Q: What does r2SCAN meta-GGA give for LiCuAl$_{2}$S$_{4}$ (P2$_{1}$, no. 4)?
A: The volume per atom is 19.0 Å3/atom.

Task: estimate the full matrix elements in PBEsol, on HSE06's bands result for RbSnP (P6$_{3}$mc, no. 186).
Answer: full-matrix-element hole mobility 94 cm2/V·s

Q: What does r2SCAN+rVV10 give for amorphous gallium-indium-tellurium (17 at.% Ga, 6 at.% In and 77 at.% Te) (remark: a learned potential made the glass)?
A: The density is 5.595 g/cc, the Young modulus is 23.115 GPa, the mean coordination number ⟨r⟩ is 2.837, the mean bond distance is 2.761 angstrom and the formation energy E$_{f}$ is -0.128 eV/atom.

Q: What does r2SCAN meta-GGA give for Y$_{6}$AsS$_{5}$ (C2/m, no. 12)?
A: The wavelength of the reflectance dip is 450 nm and the R at the reflectance dip is 5 %.

Task: estimate the r2SCAN meta-GGA result for K$_{2}$Nd$_{2}$IrO$_{7}$ (R$\bar{3}$c, no. 167) (at T = 300 K).
Answer: lattice thermal conductivity 2.7 W/mK, lattice thermal conductivity without isotope scattering 2.7 W/mK, lattice thermal conductivity including grain-boundary scattering (100 nm grains) 2.0 W/mK, lattice component of thermal diffusivity 1.2 mm²/s, C$_{V}$ 2.31 MJ/(m³ K) and heat-capacity-weighted mean anharmonic linewidth relative to frequency (%) 3.6

Task: estimate the DFT (PBEsol) result for Be$_{4}$CdS$_{5}$ (I$\bar{4}$m2, no. 119) (remark: without LO-TO splitting).
Answer: top zone-centre optical mode 634 cm^-1

Task: estimate the r2SCAN meta-GGA result for Li$_{3}$Ce$_{2}$NpS$_{6}$ (C2/m, no. 12).
Answer: average Bader volume per Li atom 4.1 Å³, average Bader volume per Ce atom 20.0 Å³, average Bader volume per Np atom 20.6 Å³ and average Bader volume per S atom 32.4 Å³

Q: What does r2SCAN+SOC give for MgTaCo$_{2}$ (Fm$\bar{3}$m, no. 225) (lattice fixed to that of MgTaRu$_{2}$)?
A: The total magnetic moment per atom is 0.26 μ_B/atom.

Q: What does r2SCAN meta-GGA give for Hf$_{2}$NiRuSb$_{2}$ (I$\bar{4}$2d, no. 122) (at T = 300 K)?
A: The median mean free path of heat carriers is 71 nm, the median v$_{g}$ (heat carriers) is 2.5 km/s and the τ$_{median}$ of heat-conducting phonons is 23 ps.

Task: estimate the r2SCAN meta-GGA result for PaNpVO$_{6}$ (P$\bar{3}$1c, no. 163).
Answer: closest V–O contact distance 2.02 angstrom, closest Pa–O contact distance 2.18 angstrom and closest Np–O contact distance 2.28 angstrom

Task: estimate the DFT (PBEsol) result for I substituting for Te in NiIn2Te4 (I-4) (1 in 20).
Answer: density of states within about 0.4 eV of the Fermi energy 0.670 states/eV per atom, net spin magnetization integrated over the cell 0.001 μ_B, maximum local spin moment 0.000 μ_B and degree of spin polarisation around E$_{F}$ -1.12 %

Q: What does r2SCAN+rVV10 give for Fm-3m Al(100) on Pnma FeB(210)?
A: The interface separation energy is 2.98 J m-2, the shortest film–substrate distance is 2.13 angstrom and the Φ(Al) − Φ(FeB) is -0.73 eV.